{"compound": "BeSiAsP", "space_group": "Cc", "method": "r2SCAN meta-GGA", "max. principal κ_L (300 K, BTE, r2SCAN) [W/m·K]": 80.23}